Simulation summary

NaLi2BiI6 (R3, no. 146), +1.5% equibiaxial strain in (0001) by DFT-r2SCAN -> softest optical mode frequency at q = 0 (negative if unstable) 35.59 1/cm, average ε∞ 4.504, n_avg (long-wavelength limit, mean over directions) 2.122, signed birefringence (nε − nω) -0.023
quadruple perovskite strontium copper titanate by r2SCAN+U -> computed minimum direct band gap 2.00 eV, computed fundamental gap including spin–orbit effects 1.91 eV
Ga4AlAs3N2 (C2), at 16 GPa by HISS -> softest optical mode frequency at q = 0 (negative if unstable) 115.1 1/cm
rock-salt ThGe (100)/hexagonal YGa2 (10-11) interface by r2SCAN+rVV10 -> work of interfacial separation 1.80 J/m2, shortest distance across the interface 2.48 angstrom, ΔΦ (film relative to the substrate) -0.30 eV
RbHg2MnCl8 (P-1, no. 2) by r2SCAN+U+rVV10 -> highest spin moment in any atom-centred sphere 3.74 Bohr magnetons
La3In4Ge (I4/mcm, no. 140) by DFT-r2SCAN -> SC transition temperature (mu star = 0.10) 3.6 K, SC transition temperature (mu star = 0.16) 1.9 K
C4H6N4O3S2 (P-1, no. 2), 2 GPa by HSE06+BSE -> binding energy of the lowest Q = 0 exciton 1.643 eV, optical gap (lowest bright exciton) 3.533 eV, n_BSE(589 nm) 1.935
HfOs (Pm-3m), electrons by r2SCAN + spin-orbit coupling (remark: The undoped crystal's own electrons and holes change the coefficient by 10 μV/K or more up to 10²¹ per cm³ at 300 K, up to 10²¹ at 600 K and up to 10²¹ at 900 K, and the second set's often at heavier doping and lower temperature too. Those values, of which some even have their sign reversed, hang on the overlap, and on giving electrons and holes the same relaxation time. HSE06 gives these bands no gap) -> S at carrier concentration 1e+18 cm⁻³ and T = 600 K 9 uV/K, S at carrier concentration 1e+19 cm⁻³ and T = 600 K 9 uV/K, S at carrier concentration 1e+20 cm⁻³ and T = 600 K 9 uV/K, S at carrier concentration 1e+21 cm⁻³ and T = 600 K 7 uV/K